DFT results

At the HISS level, AuLuP2 (P4/nmm, #129) shows a volume of the conventional unit cell (Z = 2) of 143.8 Å³.
According to vdW-DF3-opt2, HfNbO4 (I-4m2, #119) has a volume of the conventional unit cell of 162.8 Å³ and a number of atoms in the cell of 12.